- RuCo3Sc2 [#194]: r2SCAN meta-GGA d ln M/d ln V 1.23
- MgCd3Te4 [I-42m]: r2SCAN and r2SCAN+rVV10 (remark: signs depend on the cell's orientation) ionic contribution to the Pockels coefficient r63 -0.76 pm/V, ionic contribution to the Pockels coefficient r41 -0.71 pm/V
- In2RhY [#63]: r2SCAN meta-GGA imaginary part of the interband dielectric function at 3 eV 15, imaginary part of the interband dielectric function at 5 eV 8.0
- InY2Ge2 [#127]: r2SCAN meta-GGA formation energy -0.81 eV atom⁻¹
- Ga2Zn6Y [#123], La at the Y position, substituted fraction x = 1/4: r2SCAN+SOC DOS within ~0.4 eV of EF 0.218 states/eV per atom
- AlK2Cl4F [#123]: r2SCAN+rVV10 me* 0.51 m₀
- Bi2AlTi4 [#140]: r2SCAN meta-GGA electric field gradient (EFG) Vzz at titanium nuclei 1.64 ×10²¹ V/m², EFG asymmetry parameter η at the Ti site 0.09, absolute value of the nuclear quadrupole coupling constant of titanium 9.78 MHz, highest nuclear quadrupole resonance frequency of titanium 2.09 MHz, electric field gradient (EFG) Vzz at aluminum nuclei 0.80 ×10²¹ V/m², EFG asymmetry parameter η at the Al site 0.00
- MnPu2N2Te2 [C2/m]: r2SCAN meta-GGA worst-axis ρ0λ 335 ×10⁻¹⁶ Ω m², spin polarisation of the current 100 %
- MgNb4O10 [P1], electrons: r2SCAN with spin–orbit coupling (remark: The undoped crystal's own electrons and holes change the coefficient by 10 μV/K or more up to 10¹⁹ per cm³ at 600 K and up to 10²⁰ at 900 K, and the second set's often at heavier doping and lower temperature too. Those values hang on the gap, and on giving electrons and holes the same relaxation time. r2SCAN usually makes a gap too narrow. HSE06 gives these bands a gap of 1.26 eV) S (900 K, doping 1e+18 cm⁻³) -190 uV/K, S (900 K, doping 1e+19 cm⁻³) -234 uV/K, S (900 K, doping 1e+20 cm⁻³) -308 uV/K, S (900 K, doping 1e+21 cm⁻³) -147 uV/K
- MnAgRbCl6 [#5]: r2SCAN+U+rVV10 shifted to the HSE06 gap computed offset of the absorption onset above the band gap 0.03 eV, direct absorption edge (α = 10 μm⁻¹) 1.78 eV, direct optical absorption coefficient α at λ = 589 nm 1.8 per μm, ideal solar cell efficiency η (thickness L = 0.5 μm, direct absorption) 26.6 %
- LuB12H12 [#15]: r2SCAN meta-GGA n(H 1s) per atom summed over filled states 0.9, occupied H 1s band centre relative to the VBM -7.04 eV
- PuOBr [#129]: HSE06 hybrid DFT (remark: doubtful) computed band gap 1.61 eV
- In2AuNa [#63]: r2SCAN meta-GGA density of states at the Fermi level with spin-orbit coupling 0.30 per eV per atom
- Cmce BaSiN2(010) on Pnnm FeP2(010): r2SCAN+rVV10 with HSE06 band edges valence band step from FeP2 to BaSiN2 0.87 eV, conduction band step from FeP2 to BaSiN2 3.40 eV
- V2SiO4 [#227]: r2SCAN+U computed minimum direct energy gap 2.41 eV
- Cu2ICl3 [#6]: r2SCAN+rVV10 energy above the convex hull 26 meV/atom, energy of cohesion 2.90 eV atom⁻¹, theoretical density 4.13 g/cm3, SOC-corrected formation energy -0.618 eV atom⁻¹
- W2Hf3Se9Te [#156]: MS-B86bl (remark: doubtful: it includes the strain energy of another functional's geometry) formation energy -0.76 eV atom⁻¹
- Cd3Nb [#221]: r2SCAN meta-GGA DOS within ~0.2 eV of EF 0.418 states/eV per atom, average electron speed at the Fermi level 4.882 10⁵ m/s, polycrystalline shear modulus in the Voigt-Reuss-Hill approximation 52.36 GPa, VRH-averaged elastic modulus E 134.7 GPa, elastic stiffness constant C11 153.5 GPa, elastic stiffness constant C12 81.06 GPa
- tetragonal NbPd3(001)/cubic HfW2(111) junction, coincidence cell 3: r2SCAN+rVV10 W_sep 5.51 J/m^2, shortest film–substrate distance 2.59 Å, work function of NbPd3 minus that of HfW2 -0.339 eV
- GaAl3N3As [Pm]: r2SCAN+D4 computed band gap 0.00 eV
- Ga3MnBa [#221]: r2SCAN meta-GGA R(450 nm) 52 %, R(550 nm) 47 %, R(633 nm) 46 %, R(650 nm) 48 %
- Ru3LuO9 [#11]: r2SCAN meta-GGA shear modulus 97.4 GPa, elastic modulus 244 GPa, Poisson's ratio ν 0.25, theoretical density 7.04 g/cm3, bulk modulus B 162 GPa, elastic anisotropy index Aᵁ 0.87
- Ca3P2O8 [#166], Mg at the Ca position, 3a site at (0, 0, 0): r2SCAN with HSE06 band edges zero-phonon energy for hole capture at a centre of charge -4 6.29 eV, Franck–Condon shift for hole capture at charge -4 1.45 eV, mean phonon energy ħω for hole capture at q = -4 62 meV, S (Huang–Rhys, lower bound) for h⁺ capture at q = -4 23.5, classical energy barrier for hole capture by multiphonon emission at charge -4 4.03 eV, luminescence band maximum for radiative capture of a hole by the defect with charge -4 4.83 eV
- TlGeSbBr6 [#149]: r2SCAN meta-GGA formation energy -0.82 eV atom⁻¹